DFT results

CuTcO4 (space group C2/m)
functional: DFT (r2SCAN)
formation energy: -1.26 eV/atom

MgTi3V5O16 (space group P1)
functional: r2SCAN+U
formation energy: -2.75 eV/atom

La0.1818Hf0.1818O0.6364 glass, substitutional Cl impurity at the O site, avg. over sites
functional: hybrid DFT (HSE06)
remark: this method failed its lab check; a learned potential made the glass; the carrier often lies away from the defect
transition level above valence band (+1/0): 4.61 eV
transition level below conduction band (+1/0): 0.72 eV
transition level above valence band (0/-1): 4.60 eV
transition level below conduction band (0/-1): 0.73 eV
transition level above valence band (+1/-1): 4.61 eV
transition level below conduction band (+1/-1): 0.73 eV

Ia-3 Dy2O3(110) with a Fm-3m PbSe(110) overlayer
functional: r2SCAN+rVV10 with HSE06 band edges
remark: 4f levels left out
valence offset (film less substrate): 2.35 eV

Y3Ni6N (space group Cm)
functional: DFT (r2SCAN)
remark: the magnetic order is undecided
largest atomic moment: 0.51 μB
magnetisation: 0.15 T
size of the spin polarisation at Fermi level: 36 %
lead of parallel spins over the best other order: 0.0 meV per magnetic atom

ScCo4Ga3 (space group P4/mmm)
functional: DFT (r2SCAN)
quadrupole coupling size (Co): 7.40 MHz
highest NQR line (Co): 1.43 MHz

Ba2Sr3Ca (space group C2/c)
functional: DFT (r2SCAN)
electrons per atom (filled shells, Ba 5p): 6.0
band centre from the Fermi level (filled shells, Ba 5p): -14.52 eV

CaPtGaAl2 (space group I4mm)
functional: hybrid DFT (HSE06)
remark: without LO-TO splitting
highest zone-center phonon frequency: 314 cm-1

LiAg2PCl6 (space group R3)
functional: DFT (PBEsol)
volume: 32.2 Å³/atom

B-type Tm2O3
functional: DFT (r2SCAN)
elastic constant (C46): 9.4 GPa

double perovskite Sr2CoTeO6
functional: hybrid DFT (HSE06)
calculated band gap: 3.25 eV

R-Nb2O5 (space group C2/m)
functional: DFT (r2SCAN)
mean electron effective mass: 0.72 m_e
measured: Nb2O5 (phase not stated): electron mass = 3 m_e (density-of-states)